At the r2SCAN meta-GGA level, Sr2ScNi3As4 in P-4m2 shows an elastic constant (C11) of 145 GPa, an elastic constant (C12) of 58.7 GPa, an elastic constant (C13) of 56.9 GPa, an elastic constant (C33) of 129 GPa, an elastic constant (C44) of 54.4 GPa and an elastic constant (C66) of 36.1 GPa.
According to r2SCAN meta-GGA, strontium calcium titanium oxide (SrCa₃Ti₄O₁₂) in Pm, #6 has an elastic constant (C44) of 112 GPa, an elastic constant (C55) of 65.1 GPa, an elastic constant (C66) of 111 GPa, an elastic constant (C15) of 5.1 GPa, an elastic constant (C25) of 5.1 GPa and an elastic constant (C35) of 2.2 GPa.